Computed values

r2SCAN predicts that orthorhombic Ca₄Ag₃Ga (space group Pmm2) has an energy above hull of 23 meV/atom, a cohesive energy of 2.81 eV/atom, a states at Fermi level of 0.65 per eV per atom, an unenhanced Sommerfeld coefficient of 12.24 mJ/(mol K²) and a density of 4.33 g/cm³.
r2SCAN gives Mg2MnNbN4 (space group P2/m) an energy above hull of 69 meV/atom, a cohesive energy of 5.04 eV/atom, a states at Fermi level of 0.19 per eV per atom, an unenhanced Sommerfeld coefficient of 3.60 mJ/(mol K²) and a density of 5.20 g/cm³.